Calculations on Gd$_2$SiO$_4$Te (Pbcm) (600 K) with r2SCAN yield a phonon thermal conductivity (κ$_{ph}$) of 1.4 W m⁻¹ K⁻¹, an isotopically pure lattice thermal conductivity of 1.4 W m⁻¹ K⁻¹, a lattice thermal conductivity κ$_L$ for 100 nm grains of 1.3 W m⁻¹ K⁻¹, a phonon thermal diffusivity D$_{ph}$ of 0.56 mm²/s, a volumetric heat capacity at constant volume of 2.50 MJ/(m³ K) and an anharmonic phonon linewidth as a percentage of phonon frequency (weighted by heat capacity) of 3.9.

With r2SCAN, we obtain for Ag2FeGeS4 (I-4) (at 300 K) a κ$_L$,a of 0.92 W m⁻¹ K⁻¹, a LTC along the b-axis of 0.92 W m⁻¹ K⁻¹ and a κ$_L$,c of 0.83 W m⁻¹ K⁻¹.

Calculations on Rb$_2$NaMnF$_6$ (I4/mmm) (300 K) with r2SCAN+U yield a κ$_L$,a of 1.6 W m⁻¹ K⁻¹, a LTC along the b-axis of 1.6 W m⁻¹ K⁻¹ and a κ$_L$,c of 1.7 W m⁻¹ K⁻¹.

Calculations on Ca2PbSi3O9 (P-1) (at 600 K) with r2SCAN yield a κ$_L$,a of 1.3 W m⁻¹ K⁻¹, a LTC along the b-axis of 1.3 W m⁻¹ K⁻¹ and a κ$_L$,c of 1.1 W m⁻¹ K⁻¹.

With r2SCAN, we obtain for lanthanum fluorosulfide (P6$_3$/mmc) (300 K) a κ$_L$,a of 4.5 W m⁻¹ K⁻¹, a LTC along the b-axis of 4.5 W m⁻¹ K⁻¹ and a κ$_L$,c of 3.4 W m⁻¹ K⁻¹.

Calculations on olivine iron germanium sulfide (300 K) with r2SCAN yield a phonon thermal conductivity (κ$_{ph}$) of 2.3 W m⁻¹ K⁻¹, an isotopically pure lattice thermal conductivity of 2.4 W m⁻¹ K⁻¹, a lattice thermal conductivity κ$_L$ for 100 nm grains of 1.8 W m⁻¹ K⁻¹, a phonon thermal diffusivity D$_{ph}$ of 1.2 mm²/s, a volumetric heat capacity at constant volume of 2.01 MJ/(m³ K) and an anharmonic phonon linewidth as a percentage of phonon frequency (weighted by heat capacity) of 2.8.

Calculations on Ba$_2$SrB$_2$S$_6$ (C2/m) (300 K) with r2SCAN+rVV10 yield a κ$_L$,a of 1.4 W m⁻¹ K⁻¹, a LTC along the b-axis of 0.86 W m⁻¹ K⁻¹ and a κ$_L$,c of 1.0 W m⁻¹ K⁻¹.

Calculations on K$_2$AgAs (Cmcm) (300 K) with r2SCAN+rVV10 yield a κ$_L$,a of 1.4 W m⁻¹ K⁻¹, a LTC along the b-axis of 1.3 W m⁻¹ K⁻¹ and a κ$_L$,c of 1.8 W m⁻¹ K⁻¹.